First-principles data

With r2SCAN with HSE06 band edges, we obtain for neodymium on the zinc site (Nd_Zn) in columbite-type zinc metavanadate a PL FWHM (300 K, hole capture, initial charge 0) of 0.35 eV. Calculations on Tl₃CsCl₆ in P2₁/c, no. 14 with r2SCAN+rVV10 yield a hull distance of 44 meV atom⁻¹, a cohesive energy Ec of 2.92 eV/atom, a mass per unit volume of 4.98 g cm⁻³ and a ΔHf (incl. SOC) of -1.305 eV/atom. With r2SCAN+rVV10, we obtain for P4/nmm SnO(001) on Pm-3m SrTiO3(100) an ideal work of separation (W_sep) of 0.579 J m⁻², a shortest distance across the interface of 3.03 angstrom and a dipole potential step across the interface of -1.05 eV. Calculations on AlPt₆Ba₂Ge in C2/m, no. 12 with r2SCAN yield a (ρλ)_max (worst transport axis) of 53.2 ×10⁻¹⁶ Ω m². With mTASK, we obtain for AlMg₂NaSeS₃ in Cm, no. 8 ((010) plane strained biaxially by +1%) an electron effective mass of 0.47 m_e. With r2SCAN, we obtain for Sn₂TiO₄ in P4₂/mbc, no. 135 (absolute temperature 300 K) a median heat-carrier speed in the least thermally conductive direction of 2.0 km s⁻¹ and a median lifetime of the phonons responsible for heat conduction along the hardest heat-flow direction of 14 ps. Calculations on VMg₃O₄ in Pm-3m, no. 221 with r2SCAN+U yield a density of states effective mass for electrons of 0.37 m_e, a conduction-band effective DOS at 300 K of 5.7e+18 cm^-3, a separation between the lowest conduction band and the next one of the same spin of 1.38 eV, an effective mass of holes of 4.3 m_e, an effective hole mass for density of states calculations of 18 m_e and a valence-band effective DOS at 300 K of 2e+21 cm^-3. With r2SCAN, we obtain for Ga₅RuCo₄ in P4/mmm, no. 123 a (ρλ)_max (worst transport axis) of 30.2 ×10⁻¹⁶ Ω m².